Calculated properties

BaZnO [Cmcm] was studied in r2SCAN, where its volume of the conventional unit cell equals 699.8 Å³ and its number of formula units Z equals 12.